First-principles data

- KNiGa2(PO4)3·2H2O (C2/c), at 300 K: r²SCAN+U cubic anharmonic force as a percentage of the harmonic force at classical thermal displacements 14, wave-like tunneling share of κ_L in percent 37